{"formula": "Ni(111)/MoO2(−101) interface", "xc": "r2SCAN+rVV10", "interlayer distance at the interface [angstrom]": 1.38}